Simulation summary

crystal	space group	system	functional	net magnetization [μ_B/atom]
tetragonal La9In4	I4/m, no. 87	-	DFT (r2SCAN)	0.07
hexagonal FeRhO3	P6_3/mmc, no. 194	-	hybrid DFT (HSE06)	0.00
Sc6AsSe3	P21/m	-	DFT (r2SCAN)	0.00
MnCu4In	P63mc	(10-10) surface, 12.7 Å film	optPBE-vdW	0.66
trigonal CdZnSnSb2Se	P3m1, no. 156	-	r²SCAN+rVV10	0.00
monoclinic Y2Sc3Cu2	C2/m, no. 12	-	DFT (r2SCAN)	0.00
LiCaNi2As2	P-3m1	-	DFT (r2SCAN)	0.00
c-boron monoarsenide	-	-	hybrid DFT (HSE06)	0.00